Calculations on BaY<sub>2</sub>F<sub>8</sub> [C2/m, No. 12] with r2SCAN meta-GGA yield an electron density of states mass of 1.3 m_e, an effective density of conduction states at 300 K of 3.5e+19 per cm³, a distance to the next conduction band of 0.38 eV, a hole mass of 14 m_e, a hole density of states mass of 9.4 m_e and an effective density of valence states at 300 K of 7.3e+20 per cm³.

Calculations on C<sub>8</sub>H<sub>6</sub>ClF<sub>3</sub>N<sub>2</sub>O<sub>4</sub> [P-1, No. 2] with r2SCAN+rVV10 yield an electron density of states mass of 7.7 m_e, an effective density of conduction states at 300 K of 5.3e+20 per cm³, a distance to the next conduction band of 0.03 eV, a hole mass of 8.7 m_e, a hole density of states mass of 8.6 m_e and an effective density of valence states at 300 K of 6.3e+20 per cm³.

With r2SCAN meta-GGA, we obtain for Li<sub>2</sub>CaPuF<sub>8</sub> [I-4, No. 82] an electron density of states mass of 44 m_e, an effective density of conduction states at 300 K of 7.4e+21 per cm³, a distance to the next conduction band of its spin of 0.00 eV, a distance to the conduction bottom of the other spin of 0.94 eV, a hole density of states mass of 24 m_e and an effective density of valence states at 300 K of 2.9e+21 per cm³.

With r2SCAN meta-GGA, we obtain for BiNaF4 [#123] an electron density of states mass of 0.53 m_e, an effective density of conduction states at 300 K of 9.7e+18 per cm³, a distance to the next conduction band of 3.16 eV, a hole mass of 3.6 m_e, a hole density of states mass of 6.8 m_e and an effective density of valence states at 300 K of 4.5e+20 per cm³.

With r2SCAN+rVV10, we obtain for C<sub>10</sub>H<sub>6</sub>N<sub>2</sub>S<sub>3</sub> [P2<sub>1</sub>, No. 4] an electron density of states mass of 5.7 m_e, an effective density of conduction states at 300 K of 3.4e+20 per cm³, a distance to the next conduction band of 0.00 eV, a hole mass of 4.0 m_e, a hole density of states mass of 6.9 m_e and an effective density of valence states at 300 K of 4.5e+20 per cm³.

Calculations on Cu<sub>2</sub>Zn(SO<sub>3</sub>)<sub>2</sub>·2H<sub>2</sub>O [P2<sub>1</sub>/c, No. 14] with r2SCAN meta-GGA yield an electron density of states mass of 2.1 m_e, an effective density of conduction states at 300 K of 7.7e+19 per cm³, a distance to the next conduction band of 0.00 eV, a hole mass of 14 m_e, a hole density of states mass of 19 m_e and an effective density of valence states at 300 K of 2e+21 per cm³.

With r2SCAN meta-GGA, we obtain for sulphohalite (Na<sub>6</sub>(SO<sub>4</sub>)<sub>2</sub>ClF) an electron density of states mass of 0.55 m_e, an effective density of conduction states at 300 K of 1e+19 per cm³, a distance to the next conduction band of 3.33 eV, a hole density of states mass of 36 m_e, an effective density of valence states at 300 K of 5.5e+21 per cm³ and a distance to the next valence band of 0.00 eV.

Calculations on RaCaCl4 [P2/c] with r2SCAN+rVV10 yield an electron density of states mass of 0.41 m_e, an effective density of conduction states at 300 K of 6.7e+18 per cm³, a distance to the next conduction band of 0.47 eV, a hole mass of 6.3 m_e, a hole density of states mass of 9.9 m_e and an effective density of valence states at 300 K of 7.8e+20 per cm³.

Calculations on PaHI<sub>6</sub> [C2/m, No. 12] with r2SCAN+rVV10 yield an electron density of states mass of 23 m_e, an effective density of conduction states at 300 K of 2.8e+21 per cm³, a distance to the next conduction band of 0.05 eV, a hole mass of 1.2 m_e, a hole density of states mass of 1.8 m_e and an effective density of valence states at 300 K of 6e+19 per cm³.

Calculations on BaCuF<sub>6</sub> [P-1, No. 2] with r2SCAN meta-GGA yield an electron density of states mass of 6.9 m_e, an effective density of conduction states at 300 K of 4.6e+20 per cm³, a distance to the next conduction band of its spin of 0.55 eV, a hole mass of 8.1 m_e, a hole density of states mass of 11 m_e and an effective density of valence states at 300 K of 9.8e+20 per cm³.

With r2SCAN meta-GGA, we obtain for Mg<sub>2</sub>Sn<sub>3</sub>O<sub>8</sub> [P6<sub>3</sub>mc, No. 186] an electron density of states mass of 0.31 m_e, an effective density of conduction states at 300 K of 4.3e+18 per cm³, a distance to the next conduction band of 1.60 eV, a hole mass of 6.2 m_e, a hole density of states mass of 9.7 m_e and an effective density of valence states at 300 K of 7.6e+20 per cm³.

With r2SCAN+U, we obtain for KCoScF6 [P312] an electron density of states mass of 31 m_e, an effective density of conduction states at 300 K of 4.3e+21 per cm³, a distance to the next conduction band of its spin of 0.99 eV, a distance to the conduction bottom of the other spin of 0.91 eV, a hole density of states mass of 39 m_e and an effective density of valence states at 300 K of 6e+21 per cm³.

With r2SCAN meta-GGA, we obtain for NaLi<sub>2</sub>PdF<sub>8</sub> [P2/m, No. 10] an electron density of states mass of 8.2 m_e, an effective density of conduction states at 300 K of 5.9e+20 per cm³, a distance to the next conduction band of its spin of 1.18 eV, a distance to the conduction bottom of the other spin of 1.27 eV, a hole mass of 6.2 m_e and a hole density of states mass of 8.2 m_e.

With r2SCAN+U, we obtain for CsCoRuF<sub>6</sub> [P-1, No. 2] an electron density of states mass of 16 m_e, an effective density of conduction states at 300 K of 1.7e+21 per cm³, a distance to the next conduction band of its spin of 0.00 eV, a distance to the conduction bottom of the other spin of 0.93 eV, a hole mass of 5.8 m_e and a hole density of states mass of 7.9 m_e.

With r2SCAN+rVV10, we obtain for C10H8Cl4N2Zn [P-1] an electron density of states mass of 7.1 m_e, an effective density of conduction states at 300 K of 4.7e+20 per cm³, a distance to the next conduction band of 0.16 eV, a hole mass of 7.5 m_e, a hole density of states mass of 6.5 m_e and an effective density of valence states at 300 K of 4.2e+20 per cm³.

With r2SCAN meta-GGA, we obtain for cubic RbCdF3 [Pm-3m] an electron density of states mass of 0.45 m_e, an effective density of conduction states at 300 K of 7.6e+18 per cm³, a distance to the next conduction band of 4.72 eV, a hole mass of 1.1 m_e, a hole density of states mass of 6.9 m_e and an effective density of valence states at 300 K of 4.6e+20 per cm³.

With r2SCAN meta-GGA, we obtain for CsIn(HPO<sub>4</sub>)<sub>2</sub> [P2<sub>1</sub>/c, No. 14] an electron density of states mass of 0.53 m_e, an effective density of conduction states at 300 K of 9.8e+18 per cm³, a distance to the next conduction band of 0.51 eV, a hole mass of 6.1 m_e, a hole density of states mass of 6.1 m_e and an effective density of valence states at 300 K of 3.8e+20 per cm³.

With r2SCAN meta-GGA, we obtain for RaZnO2 [P3121] an electron density of states mass of 0.31 m_e, an effective density of conduction states at 300 K of 4.3e+18 per cm³, a distance to the next conduction band of 1.87 eV, a hole mass of 3.3 m_e, a hole density of states mass of 4.0 m_e and an effective density of valence states at 300 K of 2e+20 per cm³.

Calculations on C<sub>20</sub>H<sub>15</sub>N<sub>3</sub>O [P-1, No. 2] with r2SCAN+rVV10 yield an electron density of states mass of 5.8 m_e, an effective density of conduction states at 300 K of 3.5e+20 per cm³, a distance to the next conduction band of 0.01 eV, a hole mass of 26 m_e, a hole density of states mass of 12 m_e and an effective density of valence states at 300 K of 1e+21 per cm³.

With r2SCAN meta-GGA, we obtain for AgAuGa<sub>2</sub>S<sub>4</sub> [I-4, No. 82] an electron density of states mass of 0.14 m_e, an effective density of conduction states at 300 K of 1.4e+18 per cm³, a distance to the next conduction band of 1.90 eV, a hole mass of 0.87 m_e, a hole density of states mass of 1.0 m_e and an effective density of valence states at 300 K of 2.7e+19 per cm³.

With r2SCAN+U, we obtain for Ca<sub>2</sub>Ta<sub>2</sub>VO<sub>8</sub> [C2/c, No. 15] an electron density of states mass of 11 m_e, an effective density of conduction states at 300 K of 8.7e+20 per cm³, a distance to the next conduction band of its spin of 0.00 eV, a hole mass of 20 m_e, a hole density of states mass of 14 m_e and an effective density of valence states at 300 K of 1.3e+21 per cm³.

Calculations on BaInBrCl<sub>2</sub> [P2<sub>1</sub>/m, No. 11] with r2SCAN+rVV10 yield an electron density of states mass of 2.7 m_e, an effective density of conduction states at 300 K of 1.1e+20 per cm³, a distance to the next conduction band of 0.07 eV, a hole mass of 2.9 m_e, a hole density of states mass of 6.8 m_e and an effective density of valence states at 300 K of 4.4e+20 per cm³.

With r2SCAN+U+rVV10, we obtain for Cs2LiMoBr6 [Fm-3m] an electron density of states mass of 0.99 m_e, an effective density of conduction states at 300 K of 2.5e+19 per cm³, a distance to the next conduction band of its spin of 0.31 eV, a hole mass of 2.3 m_e, a hole density of states mass of 3.2 m_e and an effective density of valence states at 300 K of 1.4e+20 per cm³.

Calculations on Ba7TiN6 [Pbcn] with r2SCAN meta-GGA yield an electron density of states mass of 1.0 m_e, an effective density of conduction states at 300 K of 2.6e+19 per cm³, a distance to the next conduction band of 0.06 eV, a hole mass of 3.5 m_e, a hole density of states mass of 3.9 m_e and an effective density of valence states at 300 K of 1.9e+20 per cm³.

With r2SCAN+rVV10, we obtain for K<sub>2</sub>CdBr<sub>3</sub>Cl [Immm, No. 71] an electron density of states mass of 0.49 m_e, an effective density of conduction states at 300 K of 8.6e+18 per cm³, a distance to the next conduction band of 2.03 eV, a hole mass of 2.1 m_e, a hole density of states mass of 6.3 m_e and an effective density of valence states at 300 K of 4e+20 per cm³.

Calculations on BiAlTeO<sub>6</sub> [P312, No. 149] with r2SCAN meta-GGA yield an electron density of states mass of 0.77 m_e, an effective density of conduction states at 300 K of 1.7e+19 per cm³, a distance to the next conduction band of 1.43 eV, a hole mass of 0.68 m_e, a hole density of states mass of 1.1 m_e and an effective density of valence states at 300 K of 2.8e+19 per cm³.

Calculations on Ba<sub>2</sub>SmRuO<sub>6</sub> [Fm-3m, No. 225] with r2SCAN meta-GGA yield an electron density of states mass of 1.5 m_e, an effective density of conduction states at 300 K of 4.5e+19 per cm³, a distance to the next conduction band of its spin of 0.51 eV, a hole mass of 2.7 m_e, a hole density of states mass of 3.4 m_e and an effective density of valence states at 300 K of 1.6e+20 per cm³.

Calculations on LaTiO<sub>2</sub>N [I2<sub>1</sub>2<sub>1</sub>2<sub>1</sub>, No. 24] with r2SCAN meta-GGA yield an electron density of states mass of 1.6 m_e, an effective density of conduction states at 300 K of 5.3e+19 per cm³, a distance to the next conduction band of 0.01 eV, a hole mass of 1.0 m_e, a hole density of states mass of 3.0 m_e and an effective density of valence states at 300 K of 1.3e+20 per cm³.

With r2SCAN+U, we obtain for Ti<sub>8</sub>O<sub>15</sub> [P1, No. 1] an electron density of states mass of 3.5 m_e, an effective density of conduction states at 300 K of 1.6e+20 per cm³, a distance to the next conduction band of its spin of 0.00 eV, a distance to the conduction bottom of the other spin of 0.02 eV, a hole mass of 19 m_e and a hole density of states mass of 6.1 m_e.

Calculations on KCuPaSe3 [Cmcm] with r2SCAN+rVV10 yield an electron density of states mass of 8.5 m_e, an effective density of conduction states at 300 K of 6.2e+20 per cm³, a distance to the next conduction band of its spin of 0.00 eV, a hole density of states mass of 24 m_e, an effective density of valence states at 300 K of 2.9e+21 per cm³ and a distance to the next valence band of its spin of 0.00 eV.

With r2SCAN+rVV10, we obtain for Rb<sub>4</sub>AgAuAs<sub>2</sub> [C2/m, No. 12] an electron density of states mass of 0.48 m_e, an effective density of conduction states at 300 K of 8.4e+18 per cm³, a distance to the next conduction band of 0.26 eV, a hole mass of 3.0 m_e, a hole density of states mass of 3.2 m_e and an effective density of valence states at 300 K of 1.4e+20 per cm³.

Calculations on Fr<sub>2</sub>PuO<sub>4</sub> [I4/mmm, No. 139] with r2SCAN meta-GGA yield an electron density of states mass of 6.8 m_e, an effective density of conduction states at 300 K of 4.4e+20 per cm³, a distance to the next conduction band of its spin of 0.16 eV, a hole mass of 4.6 m_e, a hole density of states mass of 6.4 m_e and an effective density of valence states at 300 K of 4e+20 per cm³.